Computed values

DFT (PBEsol) predicts that NaAlPo₂ (1 0 1) (space group I4/mcm) (slab thickness = 10.7 Å) has a surface energy γ of 0.40 J/m^2.

r2SCAN meta-GGA gives the (001) surface of BePdSe2 (space group P42/mmc) (remark: may be polar) a surface energy γ of 1.51 J/m^2.

r2SCAN meta-GGA gives Sr₂AuZn₄Al₃ (space group P4̄m2) a shear modulus μ of 23.2 GPa, a Young's modulus E of 61.7 GPa, a Poisson's ratio (μ) of 0.33, a mass density of 5.70 g/cc, a bulk modulus B of 59.7 GPa and an elastic anisotropy index Aᵁ of 0.83.

r²SCAN+rVV10 predicts that I-42m Cu2CdSnTe4(101) on P-3m1 CaMg2As2(0001) has a work of separation W_sep of 0.71 J/m^2, a smallest cross-interface atomic separation of 2.72 Å and an interfacial dipole of 1.09 eV.

r2SCAN meta-GGA gives Sr₆(BP₄O₁₆)(PO₄) (space group I4̄c2) a band gap pressure coefficient of 59.8 meV/GPa, a calculated dE_g/d ln V of -4.43 eV, a calculated volume deformation potential of the minimum direct band gap of -4.00 eV and a bulk modulus B of 74.1 GPa.

r2SCAN meta-GGA predicts that Hf2TaAlB8 (space group P6/mmm) (remark: metallic, and in good metals electrons carry most of the heat) has an electronic part of the thermal conductivity at 300 K derived from the electrical resistivity via the W–F law of 53 W/(m·K), a bulk modulus divided by modulus of rigidity of 1.36, a longitudinal speed of sound of 7.10 km/s, a transverse wave speed cT of 4.32 km/s, a Debye sound velocity vD of 4.77 km/s, a θD of 675 K and a minimum lattice thermal conductivity of 2.0 W/(m·K).

r²SCAN+rVV10 predicts that the 193Ir Mössbauer spectrum of Cu5IrCl12 (space group C2/m) has an isomeric shift of iridium referred to Ir metal of -1.79 mm/s.

r2SCAN meta-GGA gives calcium metaborate(I) an rms vibrational amplitude of Ca in the a direction at 298 K of 0.084 Å, a root mean square displacement (RMSD) of Ca along the crystallographic b axis at 298 K of 0.090 Å, a Ca c-axis RMS displacement at 298 K of 0.090 Å, an rms vibrational amplitude of B in the a direction at 298 K of 0.076 Å, a root mean square displacement (RMSD) of B along the crystallographic b axis at 298 K of 0.072 Å and a B c-axis RMS displacement at 298 K of 0.107 Å.

r2SCAN meta-GGA predicts that Zr₂WMn₃ (space group R3̄m) has an interband contribution to ε2 at 0.5 eV of 47, an interband contribution to ε2 at 0.75 eV of 38, an interband contribution to ε2 at 1 eV of 31, an interband contribution to ε2 at 1.25 eV of 32, an interband contribution to ε2 at 1.5 eV of 37 and an interband contribution to ε2 at 2 eV of 28.

r2SCAN meta-GGA predicts that Ga2Ti2O7 (space group P21/c) has a valence-band hole effective mass at an angle of 34° to c of 0.94 mₑ, a b-axis hole mass mh,b of 2.0 mₑ and a hole effective mass at 34° from the a* axis of 8.5 mₑ.

r²SCAN shifted to the HSE06 gap + SOC predicts that Ag₃At₂Cl (space group Imm2) has a calculated blueshift of the absorption onset from the bandgap of 0.55 eV, an absorption threshold for vertical transitions at α = 10 μm⁻¹ of 2.81 eV, a 589 nm absorption coefficient due to k-conserving transitions of 5.8 per μm and a theoretical maximum power conversion efficiency of a 0.5 μm thick solar cell from direct absorption of 16.3 %.

MS2 gives Ba₂V₄Te₃O₁₈ (space group C2/c) a formation energy per atom of -2.17 eV per atom.